Simulation summary

MgIn2Se2Te2 (space group C2) was studied in PET-MAD-S 1.6 (machine-learned potential), where its lowest Γ-point phonon frequency excluding acoustic modes (imaginary reported as negative) equals 57.01 1/cm. EuMnNH2 (space group P4/mmm) was studied in r2SCAN, where its plasma frequency equals 1.96 eV, its Fermi-surface rms average of v_F equals 1.77 ×10⁵ m/s, its ρ_0 × λ equals 26.8 ×10⁻¹⁶ Ω m², its lowest Drude plasma frequency equals 0.73 eV, its largest principal value of ω_p equals 2.35 eV and its resistivity scaling figure of merit ρλ for the best axis equals 19.0 ×10⁻¹⁶ Ω m². Within r2SCAN, HfScCu2Si2 (space group P21/m) ((100) plane strained biaxially by +1.2%) is found to have a unit cell dimension a of 6.425 Å, a lattice constant b of 3.974 Å, a c of 7.288 Å, a mass density of 7.260 g/cm^3, a nearest-neighbor distance averaged over all atoms of 2.517 Å and a shortest Cu–neighbor distance in the first coordination shell of 2.385 Å. Within HSE06, CuAsOSe (space group P21) is found to have a computed smallest direct gap of 1.70 eV and a computed E_g^SOC of 1.64 eV. Within r2SCAN with the coupling to phonons, CaAl3 (space group R-3m) (spin-orbit: if heavy) is found to have a linear specific heat coefficient γ_el (r2SCAN, incl. any SOC correction) of 6.20 mJ/(mol K²). Within r2SCAN, CoRh2Pt6 (space group C2/m) is found to have an enthalpy of formation of -0.1 eV per atom. C14H14N4O6 (space group P-1) (under an applied pressure of 6 GPa) was studied in r2SCAN+D3(BJ), where its computed bandgap energy equals 2.2 eV. the 1L GeSe/Os(10-10) interface was studied in r2SCAN+rVV10 with HSE06 band edges (remark: the sheet didn't stay whole; this method failed a lab check: a barrier's change between two contacts, against spectra), where its electron Schottky barrier equals 0.966 eV and its hole Schottky barrier equals 0.904 eV. Within r2SCAN+U shifted to the HSE06 gap, NaMnVCl6 (space group P-31c) is found to have an ordinary index n_o at 589 nm (E ⊥ c) of 1.88 and a n_c(589 nm) of 1.82. MoP2 (space group Cmc21) (ε_[100] = +1.5%, uniaxial) was studied in r2SCAN+D3(BJ), where its mean density of states in a window of roughly ±0.2 eV centred on E_F equals 0.167 states/eV per atom, its strain energy per atom equals 2.950 meV/atom and its uniaxial stress (tension positive) equals 4.209 GPa. A random solid solution of ZnxCr1−xTe (x = 0.733) (space group F-43m) was studied in r2SCAN+rVV10, where its enthalpy of formation equals -0.4 eV per atom. MgSc2Zn (space group Fm-3m) was studied in HSE03, where its atomic volume equals 21 Å³ per atom. YIr4Ge6 (space group I-42m) was studied in r2SCAN, where its ε_1 at 633 nm equals 17 and its imaginary part of the dielectric constant at a wavelength of 633 nm equals 11. Within r2SCAN, Y2AlF9 (space group P-3m1) is found to have a highest polar longitudinal optical phonon frequency of 694 1/cm. Sc8MnZn2 (space group C2/m) was studied in r2SCAN, where its single-crystal elastic constant C46 equals -1.1 GPa. Within r2SCAN+U, CaCr2O6 (space group C2/m) is found to have an energy above hull (E_hull) of 123 meV/atom and a mass density of 3.13 g/cm^3. K3NpCl7 (space group Cm) was studied in HSE06, where its computed bandgap energy equals 3.2 eV. Hf2Cu7 (space group C2/m) was studied in r2SCAN, where its lightness in the CIE L*a*b* color space equals 81, its redness (a*) equals 2, its CIELAB b* (+ yellow, − blue) equals 5 and its CIELAB chroma equals 5. K2Na2NpO4 (space group C2/m) was studied in r2SCAN+U, where its magnetization M equals 0.3 μB per atom. Within LDA, the As_S defect (site 4 of 7) in ordered InSe0.125S0.875 (space group Pm) (substitution level 1/14) (remark: doubtful: it includes the strain energy of another functional's geometry) is found to have a substitution energy of 1.8 eV. Within r2SCAN, the Ti4IrCu(1 1 0) surface (space group P4/mmm) (8.5 Å thick) is found to have an electron work function of 4.1 eV. Within r2SCAN, Li2SrCeF8 (space group I-4) is found to have a mean Bader charge on lithium atoms of 0.92 e, a mean Bader charge on strontium atoms of 1.73 e, a mean Bader charge on cerium atoms of 2.69 e and a mean Bader charge on fluorine atoms of -0.78 e. Within r2SCAN, CoPt4 (space group I4/mmm) is found to have a plasma frequency of 6.99 eV, a Fermi-surface rms average of v_F of 5.14 ×10⁵ m/s, a ρ_0 × λ of 6.13 ×10⁻¹⁶ Ω m², a lowest Drude plasma frequency of 5.29 eV, a largest principal value of ω_p of 7.70 eV and a resistivity scaling figure of merit ρλ for the best axis of 5.15 ×10⁻¹⁶ Ω m². Pd3Co (space group P63/mmc) was studied in PBEsol+SOC, where its magnetization M equals 0.8 μB per atom. Experiment gives Pd3Co (phase not stated) a saturation moment per atom of 0.84 μB. C17H15NO4 (space group P1) ((001) plane strained biaxially by -1%) was studied in B3LYP, where its computed min. direct gap equals 3.707 eV. Within r2SCAN, a-Si0.58Y0.37Ti0.05O1.51N0.21 (remark: a learned potential made the glass) is found to have a per-atom formation energy of -3.022 eV per atom. Within r2SCAN+SOC, YCu2ScO2Se2 (space group P4mm) (remark: The undoped crystal's own electrons and holes change the coefficient by 10 μV/K or more up to 10¹⁸ per cm³ at 900 K, and the second set's often at heavier doping and lower temperature too. Those values hang on the gap, and on giving electrons and holes the same relaxation time. r2SCAN usually makes a gap too narrow. HSE06 gives these bands a gap of 2.10 eV) is found to have an undoped electrical conductivity over relaxation time along the a axis at 600 K of 2.3e-05 ×10¹⁸ per Ω m s, an undoped electrical conductivity over relaxation time along the a axis at 900 K of 0.0033 ×10¹⁸ per Ω m s, an intrinsic electrical conductivity in the c direction divided by the relaxation time at 600 K of 2.3e-05 ×10¹⁸ per Ω m s and an intrinsic electrical conductivity in the c direction divided by the relaxation time at 900 K of 0.0031 ×10¹⁸ per Ω m s. Within r2SCAN, Ta2Ni2Ga (space group Cmmm) is found to have an imaginary dielectric function ε_2 (interband only) at 3 eV of 17 and an imaginary dielectric function ε_2 (interband only) at 5 eV of 13. V2CrPd (space group P4/mmm) was studied in r2SCAN, where its μ_0M equals 0.40 T and its spin polarization at the Fermi level equals 72 %. C5H5NO3S (space group P21/c) was studied in rVV10 (remark: without LO-TO splitting), where its highest phonon wavenumber at q = 0 (without LO–TO splitting) equals 3166 1/cm. Imma SiB3(110) on Fm-3m ZrO2(111) was studied in r2SCAN+rVV10, where its W_sep equals 1.81 J/m2, its shortest nearest-neighbour distance across the interface equals 1.43 Å and its interfacial dipole equals 0.40 eV. ordered KCsS0.5Se0.5 (space group P4mm) was studied in PBEsol, where its lowest Γ-point phonon frequency excluding acoustic modes (imaginary reported as negative) equals -41.55 1/cm, its average high-frequency dielectric constant equals 3.988, its threshold energy for strong absorption (10 per micrometer) equals 2.997 eV, its reflectance at 589 nm equals 16.92 %, its real part of the complex refractive index at 589 nm equals 2.397 and its optical extinction coefficient at a wavelength of 589 nm equals 0.013.